DFT results

Q: What does r2SCAN+rVV10 give for Cs2Pr2NpSe6 [C2/m]?
A: The net moment without 4f moments is 0.00 μB per formula unit.

Q: What does r2SCAN+U give for Ba$_2$Pr$_2$Co$_4$O$_{11}$ [No. 10]?
A: The net moment without 4f moments is 0.00 μB per formula unit.